Calculated properties

formula; space group; method; remark; net moment [μB/formula unit]
LaVO2S; #123; GGA-PBE; another spin order may be lower; 1.67
MnZnSe2; #12; PBEsol+U; -; 0.00